First-principles data

With DFT (PBEsol), we obtain for K3La2YTe6 (space group C2/m) a cell volume of 877.6 Å³, a number of formula units Z of 2 and a volume per atom of 36.57 Å³. With PET-OMAD-S (machine-learned potential), we obtain for Zr2TiOs3 (space group P-3m1, #164) a unit cell volume of 97.52 Å³, a number of atoms in the cell of 6 and a volume per atom of 16.25 Å³. Calculations on ZnO with DFT (PBEsol) yield a unit cell volume (4 atoms) of 47.16 Å³. Calculations on La2AlGe2 (space group C2/m, #12) with r2SCAN meta-GGA yield a cell volume of 509.2 Å³, a number of formula units Z of 4 and a volume per atom of 25.46 Å³.